CaC₂O₄ (space group Pmna, #53) / DFT-r2SCAN / r2SCAN gap without the coupling: 3.59 eV
Ba8HfTi7O24 (space group I4mm) / DFT-r2SCAN / r2SCAN gap without the coupling: 2.25 eV
Ta2Ru4NiIr (space group P4/mmm) / SevenNet-0 (machine-learned potential) / bulk modulus: 268 GPa
Na₃Hg₂IrO₆ (space group C2/m, #12) / DFT-r2SCAN / mean Bader basin volume (Na): 8.2 Å³ / mean Bader basin volume (Hg): 19.6 Å³ / mean Bader basin volume (Ir): 11.2 Å³ / mean Bader basin volume (O): 13.5 Å³
YCo₂RhB₂ (space group Cmmm, #65) / r2SCAN+SOC / orbital moments (spins along a, Co): 0.027 μB
CsRbBr₂ (space group P4/mmm, #123) / r2SCAN+rVV10 / energy above hull: 4 meV/atom / cohesive energy: 3.16 eV/atom / density: 4.33 g/cm³
ZrW2O8 (space group P213), on the r2SCAN structure / LAK / calculated least direct gap: 4.38 eV; vs experiment: band gap 4.0 eV (powder)
CrPd₅Sb (space group P4/mmm, #123) / DFT-r2SCAN / largest spin moment within a sphere: 3.53 μB
Sr₂Rh₉B₆ (space group P6/mmm, #191) / DFT-r2SCAN / unscreened plasma energy of free electrons: 4.30 eV / least unscreened plasma energy over polarisations: 3.55 eV / lowest plasmon: 12.31 eV / plasmonic quality −ε1/ε2 at 633 nm: 0.10 / sunlight absorbed by an opaque piece: 48 % / daylight through a 10 nm film: 32 %
FrFeCr₂O₈ (space group P3̄, #147) / r2SCAN+U / energy above hull: 0.0 meV/atom / density: 4.10 g/cm³ / formation energy with spin-orbit coupling: -1.802 eV/atom
YSc2Ga6 (space group P6/mmm) / DFT-r2SCAN / volume: 18.5 Å³/atom
V8N (space group P42/mnm) / DFT-r2SCAN / mean phonon frequency (V): 234 cm-1 / mean phonon frequency (N): 577 cm-1
Tl₃MgNi₂F₉ (space group P3̄m1, #164) / r2SCAN+U / quadrupole coupling size (Ni): 0.027 MHz / highest NQR line (Ni): 0.014 MHz
YbSb₂O₄Cl (space group P4/mmm, #123) / DFT-r2SCAN / net magnetic moment: 0.00 μB/atom
Mn₂ZnAs₂ (space group P3̄m1, #164) / vdW-DF-cx / spin moment of Mn: 3.08 μB
CsLiMnTe2 (space group I-4m2) / r2SCAN+rVV10 shifted to the HSE06 gap / refractive index at 589 nm (across c): 2.46 / refractive index at 589 nm (along c): 2.34